Compound & Symmetry & Case & Method & Remark & Result \\
\hline
monoclinic rubidium indium protactinium bromide (RbIn2PaBr8) & P2/m & - & r2SCAN+rVV10 & - & splitting of the top two valence bands 0.20 eV \\
tetragonal Cu2GeMgSe4 & I-42m & - & r2SCAN & - & bulk/shear modulus ratio 2.53; longitudinal speed of sound 4.41 km s⁻¹; sound velocity v_T (shear mode) 2.25 km s⁻¹; average acoustic velocity 2.52 km s⁻¹; θ_Debye 265 K; minimum lattice thermal conductivity 0.62 W/m·K \\
tetragonal intermetallic Zr3W2 & I4/mmm & -0.8% uniaxial strain along [001] & PBEsol & - & calculated E_g 0.00 eV \\
BaDy2O4 & Pnma & - & Boltzmann equation in r2SCAN & - & off-diagonal share of κ_lat at 300 K with the r2SCAN meta-GGA 6.76 %; κ_L anisotropy (max/min) at 300 K from the r²SCAN phonon BTE 2.37; lowest directional κ_L at 300 K (r2SCAN, phonon BTE) 3.87 W/m·K; mode-averaged phonon linewidth normalized by frequency at 300 K with the r2SCAN meta-GGA 2.3 %; isotropic average of the lattice thermal conductivity tensor at 300 K (Boltzmann transport, r2SCAN meta-GGA) 5.79 W/m·K \\
TaMnNi14 & P4/mmm & - & PBEsol & - & near-Fermi-level density of states (DOS, window half-width ≈ 0.4 eV) 1.409 states/eV per atom; spin polarization near the Fermi level -26.62 %; highest spin magnetic moment among all atomic sites 2.995 μ_B \\
melt-quenched amorphous 47SnO2·30ZnO·23ZrO2 & - & - & r2SCAN+rVV10 & a learned potential made the glass; this method failed its lab check; its conductivities tend to be low & κ_AF at 600 K 1.02 W/m·K \\
orthorhombic zirconium manganese silicide (ZrMnSi) & Pnma & double counting: fixed, bands: pbesol, kelvin: 600 & PBEsol+DMFT at 600 K with a fixed double counting & - & spectral weight on magnetic ions normalised to the total at the poorer edge of the DMFT energy gap, assigned 0 if there is no gap or a broad band sets it 0.00 % \\
monoclinic silver uranium sulfide (Ag3US4) & P2/c & - & r2SCAN & - & magnitude of the U spin magnetic moment with spin-orbit coupling 1.15 μ_B \\